DFT results

Within r2SCAN+rVV10, RbMoRe2As3 in P21/m is found to have an energy relative to the most stable decomposition products of 20 meV/atom.